DFT results

compound & symmetry & system & functional & remark & result & lab value \\
\hline
TiNb2Si2 & P4/mbm & - & PBEsol+DMFT & - & γ$_{el}$ 2.995 mJ/(mol K²) & - \\
rhombohedral CaRhBr$_6$ & R$\bar{3}$ & - & PBEsol+DMFT & - & γ$_{el}$ 23.352 mJ/(mol K²) & - \\
tetragonal Y$_2$Au$_2$Al & P4/mbm & - & r2SCAN & - & hull distance 100 meV per atom; E$_{coh}$ per atom 4.55 eV atom⁻¹; density of states at the Fermi level 0.65 per eV per atom; band value of the electronic specific heat coefficient 7.70 mJ/(mol K²); calculated density 8.81 g/cm³; spin-orbit-corrected formation energy per atom -0.845 eV atom⁻¹ & - \\
cubic AgSn$_2$Se$_4$ & Fd$\bar{3}$m & - & r2SCAN+rVV10 & - & hull distance 52 meV per atom; E$_{coh}$ per atom 3.33 eV atom⁻¹; density of states at the Fermi level 0.44 per eV per atom; band value of the electronic specific heat coefficient 7.28 mJ/(mol K²); calculated density 5.97 g/cm³; spin-orbit-corrected formation energy per atom -0.336 eV atom⁻¹ & - \\
Pt$_2$In$_3$ IMC & - & - & r2SCAN & - & relative volume of formation -8.05 %; formation enthalpy -289.5 kJ/mol; energy above competing phases 0.70 kJ/mol; Young's modulus E 126 GPa; B$_0$ 128 GPa; modulus of rigidity 47 GPa & - \\
tetragonal Ti$_5$NbZn$_2$ & I4/mmm & - & r2SCAN & - & hull distance 51 meV per atom; E$_{coh}$ per atom 4.18 eV atom⁻¹; density of states at the Fermi level 1.09 per eV per atom; band value of the electronic specific heat coefficient 20.56 mJ/(mol K²); calculated density 5.83 g/cm³ & - \\
Sc3RuPt2Ga3 & P-62m & - & r2SCAN & - & hull distance 0.0 meV per atom; E$_{coh}$ per atom 5.25 eV atom⁻¹; density of states at the Fermi level 0.54 per eV per atom; band value of the electronic specific heat coefficient 11.43 mJ/(mol K²); calculated density 9.13 g/cm³; spin-orbit-corrected formation energy per atom -0.994 eV atom⁻¹ & - \\
pyrophanite (MnTiO3) & R-3 & - & r2SCAN+U, quasi-harmonic to first order, at constant pressure, with the electrons' part, if any & - & C$_p$(300 K) from r2SCAN+U 97.5 J/(mol K) & heat capacity 99.8 J/(mol K) (298 K) \\
rock-salt CsBr & Fm-3m & - & r2SCAN & - & direction-averaged CLTE at 300 K 34.60 10⁻⁶/K; heat-capacity-weighted average of the mode Grüneisen parameters at 300 K 1.509; isobaric heat capacity C$_p$ at T = 300 K 51.86 J/(mol K); absolute entropy at 298.15 K 116.70 J/(mol K) & CsBr (CsCl structure, Pm-3m): Grüneisen parameter 1.956 (300 K); CsBr (Pm-3m): heat capacity 52.9 J/(mol K) (298 K), standard entropy 117 J/(mol K) (298 K); CsBr (cubic, Pm-3m): linear thermal expansion coefficient 48 10⁻⁶/K (single crystal) \\
tetragonal SrCoAgGe & P4/nmm & - & r2SCAN & - & hull distance 124 meV per atom; E$_{coh}$ per atom 3.57 eV atom⁻¹; density of states at the Fermi level 0.47 per eV per atom; band value of the electronic specific heat coefficient 4.40 mJ/(mol K²); calculated density 6.22 g/cm³ & - \\
Mo4CoP & I422 & - & PBEsol+DMFT & - & γ$_{el}$ 14.778 mJ/(mol K²) & - \\
orthorhombic TaNiPt$_2$ & Pmmn & - & r2SCAN+DMFT at 600 K with a fixed double counting & - & magnetic-ion share of the DMFT DOS at the gap edge where that share is smaller (0 if gapless or if a wide band sets the gap) 0.00 %; electronic heat capacity coefficient by DMFT 4.48 mJ/(mol K²) & - \\
hexagonal Y$_3$Mg$_3$RhIrCu & P$\bar{6}$ & - & r2SCAN & - & hull distance 0.0 meV per atom; E$_{coh}$ per atom 4.30 eV atom⁻¹; density of states at the Fermi level 0.63 per eV per atom; band value of the electronic specific heat coefficient 13.32 mJ/(mol K²); calculated density 6.23 g/cm³; spin-orbit-corrected formation energy per atom -0.522 eV atom⁻¹ & - \\
amorphous Ba/Ti-doped ZrO$_2$ (17 cation % Ba and 7 cation % Ti) & - & - & r2SCAN+rVV10 & a learned potential made the glass & S$_{vib}$(300 K) 2.47 k_B per atom; ZPE 65.0 meV per atom & - \\
Y15Si9C & P63mc & - & r2SCAN & - & hull distance 0.0 meV per atom; E$_{coh}$ per atom 5.25 eV atom⁻¹; density of states at the Fermi level 0.56 per eV per atom; band value of the electronic specific heat coefficient 33.2 mJ/(mol K²); calculated density 4.43 g/cm³ & - \\
monoclinic CuTeSe$_2$ & Cm & - & r2SCAN+rVV10 & - & hull distance 96 meV per atom; E$_{coh}$ per atom 3.02 eV atom⁻¹; density of states at the Fermi level 0.28 per eV per atom; band value of the electronic specific heat coefficient 2.64 mJ/(mol K²); calculated density 5.76 g/cm³; spin-orbit-corrected formation energy per atom -0.014 eV atom⁻¹ & - \\
tetragonal Sc$_2$TaRu$_5$Si$_2$ & P4/mbm & - & r2SCAN & - & hull distance 0.0 meV per atom; E$_{coh}$ per atom 6.45 eV atom⁻¹; density of states at the Fermi level 0.42 per eV per atom; band value of the electronic specific heat coefficient 9.8 mJ/(mol K²); calculated density 9.06 g/cm³; spin-orbit-corrected formation energy per atom -0.764 eV atom⁻¹ & - \\
cubic PdCu$_2$Ag & Fm$\bar{3}$m & - & r2SCAN & - & hull distance 64 meV per atom; E$_{coh}$ per atom 3.72 eV atom⁻¹; density of states at the Fermi level 0.28 per eV per atom; band value of the electronic specific heat coefficient 2.68 mJ/(mol K²); calculated density 10.32 g/cm³ & - \\
monoclinic Ba$_2$In$_3$Bi$_2$ & C2/m & - & r2SCAN+rVV10 & - & hull distance 78 meV per atom; E$_{coh}$ per atom 3.13 eV atom⁻¹; density of states at the Fermi level 0.36 per eV per atom; band value of the electronic specific heat coefficient 5.95 mJ/(mol K²); calculated density 7.03 g/cm³; spin-orbit-corrected formation energy per atom -0.634 eV atom⁻¹ & - \\
cubic MnV$_2$Te$_4$ & Fd$\bar{3}$m & - & r2SCAN+rVV10 & - & hull distance 66 meV per atom; E$_{coh}$ per atom 3.85 eV atom⁻¹; density of states at the Fermi level 0.89 per eV per atom; band value of the electronic specific heat coefficient 14.77 mJ/(mol K²); calculated density 5.88 g/cm³; spin-orbit-corrected formation energy per atom -0.506 eV atom⁻¹ & - \\
orthorhombic YHf$_2$Sn & Cmcm & - & r2SCAN & - & hull distance 0.0 meV per atom; E$_{coh}$ per atom 5.55 eV atom⁻¹; density of states at the Fermi level 0.54 per eV per atom; band value of the electronic specific heat coefficient 5.12 mJ/(mol K²); calculated density 9.30 g/cm³; spin-orbit-corrected formation energy per atom -0.523 eV atom⁻¹ & - \\
Mn3RhP2 & Pmc21 & - & r2SCAN & - & hull distance 7 meV per atom; E$_{coh}$ per atom 4.30 eV atom⁻¹; density of states at the Fermi level 0.47 per eV per atom; band value of the electronic specific heat coefficient 6.60 mJ/(mol K²); calculated density 6.81 g/cm³ & - \\
orthorhombic La$_6$Pt$_2$Sn & Immm & - & r2SCAN & - & hull distance 85 meV per atom; E$_{coh}$ per atom 5.04 eV atom⁻¹; density of states at the Fermi level 0.93 per eV per atom; band value of the electronic specific heat coefficient 19.80 mJ/(mol K²); calculated density 7.84 g/cm³; spin-orbit-corrected formation energy per atom -0.782 eV atom⁻¹ & - \\
hexagonal VMoN$_2$(11$\bar{2}$0) & P$\bar{6}$m2 & 7.0-Å-thick slab & PBEsol+DMFT & - & γ$_{el}$ 7.732 mJ/(mol K²) & - \\